SCAN gives scandium copper aluminum oxide (ScCu3Al2O6) (#164) (remark: doubtful: it includes the strain energy of another functional's geometry) a heat of formation of -2.39 eV per atom.
HSE06 gives interstitial Mo in scheelite-type CaMoO4 (I41/a) a (+2/+1) charge transition level above the VBM of 3.05 eV, a (+2/+1) charge transition level below the CBM of 2.01 eV, a (+1/0) charge transition level above the VBM of 3.84 eV and a (+1/0) charge transition level below the CBM of 1.23 eV.
r2SCAN predicts that Cu5Zn intermetallic (#65) has an EFG tensor eigenvalue V_zz for Zn of -0.03 ×10²¹ V/m².
r2SCAN+U gives lanthanum nickel oxide (LaNiO2) (#123) a N(E_F) of 0.11 per eV per atom.
PBEsol predicts that ScIr2Al (Fm-3m) (on the lattice of ScIr2Cd) has a Poisson's ratio ν_H in the Hill approximation of 0.247, an isotropic aggregate V_P of 4.596 km/s, a transverse sound velocity v_t of the polycrystalline aggregate of 2.663 km/s and a Debye temperature derived from elastic moduli of 348.1 K.
r2SCAN gives magnesium sulphide (#59) an E_above_hull of 103 meV/atom, an atomization energy per atom of 3.91 eV per atom and a volumetric mass density of 1.92 g/cm^3. Measurements on MgS (Fm-3m) find a cohesive energy of 739 kJ/mol (heats of formation). Measurements on MgS (NaCl type, Fm-3m) find a density of 2.66 g/cm³.
r2SCAN gives Y5Zn2Ga (I4/mcm) a shortest Zn–Zn bond length of 2.50 Å, a minimum yttrium–zinc bond distance d_min of 2.96 Å and a minimum yttrium–gallium bond distance d_min of 3.13 Å.
r2SCAN predicts that La2GaGe (Amm2) has a 5d-projected local density of states at the Fermi level per eV per lanthanum atom of 0.63, a 4f-projected local density of states at the Fermi level per eV per lanthanum atom of 0.052, a 4s-projected local density of states at the Fermi level per eV per gallium atom of 0.011, a 4p-projected local density of states at the Fermi level per eV per gallium atom of 0.24, a 4s-projected local density of states at the Fermi level per eV per germanium atom of 0.006 and a 4p-projected local density of states at the Fermi level per eV per germanium atom of 0.094.
r2SCAN+rVV10 shifted to the HSE06 gap gives PbCm2Br2 (#164) a calculated absorption onset relative to the band gap of 0.35 eV, a direct absorption edge (α = 10 μm⁻¹) of 0.86 eV, a direct optical absorption coefficient α at λ = 589 nm of 27 per μm and a η_max of an ideal 0.5 μm thick solar cell (direct transitions only) of 6.7 %.
r2SCAN+rVV10 predicts that (C4H4N2)(C6H2O2F4) (#2) has a modulus of elasticity in shear of 7.9 GPa, a Young's modulus of 20.2 GPa, a Poisson's ratio of 0.28, a volumetric mass density of 1.82 g/cm^3, a modulus of hydrostatic compression of 14.5 GPa and an A^U of 4.3.
r2SCAN predicts that MgNi2Te3 (P6322) has a heat of formation of -0.25 eV per atom.
r2SCAN+rVV10 gives CsPuGeSe3 (#11) a site-projected magnetic moment of Pu of 4.80 μ_B.
r2SCAN + SOC predicts that n-type carriers in gallium orthovanadate (#82) has a S at carrier concentration 1e+18 cm⁻³ and T = 600 K of -683 uV/K, a S at carrier concentration 1e+19 cm⁻³ and T = 600 K of -485 uV/K, a S at carrier concentration 1e+20 cm⁻³ and T = 600 K of -290 uV/K and a S at carrier concentration 1e+21 cm⁻³ and T = 600 K of -119 uV/K.
r2SCAN+rVV10 gives thallium plutonium sulfide (Tl3PuS3) (#11) an E_above_hull of 0.0 meV/atom, an atomization energy per atom of 3.91 eV per atom, a volumetric mass density of 7.73 g/cm^3 and a formation enthalpy with spin-orbit coupling of -0.986 eV per atom.
r2SCAN gives cobalt aluminum silicide (Co3Al2Si) (#164) a modulus of elasticity in shear of 120 GPa and a Young's modulus of 301 GPa.
r2SCAN + SOC predicts that valence-band holes in BaGeB2Se6 (#1) has a (S²σ/τ)_max at T = 300 K of 15 ×10¹⁰ W/(m K² s), a (S²σ/τ)_max at T = 600 K of 26 ×10¹⁰ W/(m K² s) and a (S²σ/τ)_max at T = 900 K of 27 ×10¹⁰ W/(m K² s).
r2SCAN+rVV10 predicts that C18H20N4O4 (#1) has an electron effective mass along a direction 2° from [100] of 3.5 m_e and an electron m* at 9° relative to the a–b plane normal of 30 m_e.
r2SCAN gives Sr2Pt3AgZn4 intermetallic (#115) a DOS at E_F with SOC of 0.33 per eV per atom.
DD-RSH-CAM predicts that I_Se in CsTeSe3 (#14) (4e Wyckoff site, (x, y, z) = (0.35, 0.01, 0.71)) has a (+1/−1) charge transition level above the VBM of 0.62 eV and a (+1/−1) charge transition level below the CBM of 0.87 eV.
HSE06 gives calcium aluminum chromium oxide (Ca2AlCrO5) (#46) a calculated E_gap of 4.02 eV.
r2SCAN gives Pd6Cu5Sn intermetallic (#65) a product of resistivity and electron mean free path along the least favourable axis of 19.6 ×10⁻¹⁶ Ω m².
r2SCAN gives TiTaRe2 intermetallic (#225) a modulus of elasticity in shear of 125 GPa and a Young's modulus of 325 GPa.
r2SCAN with HSE06 band edges predicts that Dy on Ba's site in BaGaSnH (P3m1) (in equilibrium with the phases into which the crystal would decompose) has a formation energy with the Fermi level at midgap of 1.45 eV.
r2SCAN gives KSbO2 (#15) a heat of formation of -1.65 eV per atom.